Within r2SCAN meta-GGA, LaNiRhGe₂ (#119) is found to have a conventional cell volume of 181.6 Å³ and a number of atoms in the cell of 10.